Calculated properties

| compound | symmetry | case | method | result |
|---|---|---|---|---|
| orthorhombic Sr3BCNCl2 | Pnma, orthorhombic | at a temperature of 600 K | DFT (r2SCAN) | grain-interior phonon thermal conductivity parallel to a at 100 nm grain size 0.50 W/m-K; intragrain lattice thermal conductivity along b for a grain size of 100 nm 1.4 W/m-K; c-axis lattice thermal conductivity of a single 100 nm grain 0.75 W/m-K |
| triclinic CsCuI2Cl6 | P-1, triclinic | - | hybrid DFT (HSE06) | calculated energy band gap 0.00 eV |
| ScCrO3 | Pnma | - | hybrid DFT (HSE06) | formation energy from the elements -3.02 eV per atom |
| C20H20CoN2O8 | P-1 | - | r²SCAN+rVV10 | K_0 24 GPa |